Calculated properties

* TaTe (P4/nmm): r2SCAN+rVV10 theoretical density 10.78 g/cm3, signed distance to the hull of all other phases (positive above) 220 meV atom⁻¹, cohesive energy per atom 5.56 eV per atom, Fermi-level density of states 0.68 per eV per atom